Simulation summary

Compound; Space group; Theory; Density of states at the Fermi level [per eV per atom]
Li₄MgPt₂Zn; P4̄m2; r²SCAN; 0.27
RhZnIn; P-62m; r²SCAN; 0.41
Ti₂Sb; P4/nmm; r²SCAN; 0.75
Y₄Cu₅As₈; Amm2; r²SCAN; 0.13
Ca₂InBiAs; P2₁/m; r²SCAN+rVV10; 0.17
Ti₃Co₂Pd; P4/mmm; r²SCAN; 0.71
Ti₅Ge₄; P4₁2₁2; r²SCAN; 0.66
Er₃Cu₄Ge₄; Immm; r²SCAN; 0.19
BaPtIn4; Cmcm; r²SCAN; 0.35
LaY₅In₆; Immm; r²SCAN; 0.47
Ca₂Zn₂Sn₃; Cmcm; r²SCAN; 0.26
Ti₈Ni₃Ag; P4/mmm; r²SCAN; 0.62
SrAu5; P6/mmm; r²SCAN; 0.34
CrFe₅Al₆; Cmmm; r²SCAN; 0.50
YZr₂Cu; P4mm; r²SCAN; 0.97
Ca₂MgIn₆; P3̄m1; r²SCAN; 0.35
Zr6PtAs2; P-62m; r²SCAN; 0.63
Ni₈PtSi₄B₂; I4̄2m; r²SCAN; 0.34
C18H16BrS8; P-1; r²SCAN+rVV10; 0.11
PtPS; P2₁3; r²SCAN; 0.31
La₅In₂Sn₂; Cmce; r²SCAN; 0.90
MnCu₃Au₄; Pmma; r²SCAN; 0.28
Co₂CuSnGe; Pmma; r²SCAN; 0.44
La₂Co₂Br; P6̄m2; r²SCAN; 0.58
V5Ge2B; I4/mcm; r²SCAN; 0.54
La₄RuGe; C2/c; r²SCAN; 0.70
Hf₈Rh₂O; C2/m; r²SCAN; 0.82
Y3Zn3Ga2; Cmcm; r²SCAN; 0.41
TlAg₅Te₄; Immm; r²SCAN+rVV10; 0.34
Cr₃SnS₈; R3̄m; r²SCAN; 0.56
ScZnAl; P6̄m2; r²SCAN; 0.62
Sc₄ZrRh₅; P4/mmm; r²SCAN; 0.51